- Ag2Zn7 [Cmcm, No. 63]: r²SCAN unit cell volume 529.6 Å³, number of atoms in the cell 36
- delta′-Ti2N [I4_1/amd, No. 141]: GGA-PBEsol unit cell volume 148.5 Å³, number of formula units Z 4
- Ba4Ag2PbBi2Te4Se2 [R-3m, No. 166]: r2SCAN+rVV10 unit cell volume (hexagonal axes, Z = 3) 1621 Å³
- InGa3S6 [Pc]: r2SCAN+rVV10 unit cell volume 448.2 Å³, number of atoms in the cell 20, volume per atom 22.41 Å³
- Nb6FePd [Pm-3, No. 200]: OFR2 unit cell volume (Z = 1) 131.5 Å³
- ordered Rb0.5K0.5ZnP [P-3m1, No. 164]: r2SCANh+SOC unit cell volume (6 atoms) 150.8 Å³
- Ti5VN6 [C2/m, No. 12]: r²SCAN unit cell volume (24 atoms) 225.3 Å³
- α-USi2: revPBE unit cell volume 220.3 Å³, number of atoms in the cell 12, volume per atom 18.36 Å³
- Rb3SeS2 [Immm, No. 71]: r2SCAN+rVV10 unit cell volume 908.9 Å³, number of atoms in the cell 24, volume per atom 37.87 Å³
- In2GaAl3N6 [P31m, No. 157]: MACE-MPA-0+D3(BJ) (machine-learned potential) unit cell volume 146.6 Å³, number of formula units Z 1
- Ni3Cu4 [C2/m, No. 12]: r2SCAN+rVV10 unit cell volume 155.3 Å³, number of atoms in the cell 14
- InAuNiSn [P3m1]: r2SCAN+rVV10 unit cell volume 77.08 Å³, number of formula units Z 1
- Rh2CoAl [P4/mmm, No. 123]: r²SCAN unit cell volume (4 atoms) 52.08 Å³
- Mg3HgSe4 [P-43m, No. 215]: r2SCAN+rVV10 unit cell volume 213.8 Å³, number of formula units Z 1
- Cs2UO2I4 [C2/m, No. 12]: BEEF-vdW unit cell volume 779.9 Å³, number of atoms in the cell 18
- Ca2ZnHfO5 [Pnma, No. 62]: r²SCAN unit cell volume 479.5 Å³, number of atoms in the cell 36, volume per atom 13.32 Å³
- MgVO2 [P4/mmm]: r2SCAN+U unit cell volume (4 atoms) 39.04 Å³
- CsMgBr3 [P63/mmc]: r²SCAN unit cell volume (Z = 2) 331.6 Å³
- cubic perovskite CaVO3: r²SCAN unit cell volume (Z = 1) 54.26 Å³, volume per atom 10.85 Å³
- CTe2 [P42/mnm]: LDA unit cell volume 186.3 Å³, number of atoms in the cell 6, volume per atom 31.05 Å³
- MnP2O6 [P-31m, No. 162]: MACE-MPA-0 (machine-learned potential) unit cell volume 86.48 Å³, number of formula units Z 1
- Hf3ZnCd2Ga6 [C2/m, No. 12]: r²SCAN unit cell volume (24 atoms) 416.6 Å³, volume per atom 17.36 Å³
- MgNiO2 [P4/mmm]: r2SCANh unit cell volume 36.28 Å³, number of formula units Z 1
- C2H12Tl2N2 [P2_1/c, No. 14]: r2SCAN+D3(BJ) unit cell volume 390.3 Å³, number of formula units Z 2
- CdZn3(CN2)4 [I-42m]: r2SCAN+rVV10 unit cell volume 435.8 Å³, number of formula units Z 2
- FeGaAl [I4mm]: r2SCAN+rVV10 unit cell volume 74.44 Å³, number of atoms in the cell 6
- Ta2Hf5 [C2/m, No. 12]: GGA-PBEsol unit cell volume 284.3 Å³, number of atoms in the cell 14
- Hf5SiN8 [I-4, No. 82]: PET-MAD-S 1.6 (machine-learned potential) unit cell volume (28 atoms) 358.5 Å³
- MgPbSe2 [R-3m, No. 166]: MACE-MPA-0 (machine-learned potential) unit cell volume (hexagonal axes) 305.6 Å³, number of formula units Z 3
- B2 YbZn [Pm-3m]: TPSS unit cell volume 43.22 Å³, number of atoms in the cell 2
- hexagonal Li3P [P6_3/mmc, No. 194]: vdW-DF-cx unit cell volume 121.6 Å³, number of atoms in the cell 8, volume per atom 15.20 Å³
- HgCd3S4 [I-42m]: r2SCAN+rVV10 unit cell volume 402.7 Å³, number of formula units Z 2